crystal & space group & functional & absolute local spin moment on Co including SOC [μ_B] \\
\hline
Hf5CoAs3 & Pnma, #62 & r2SCAN & 0.33 \\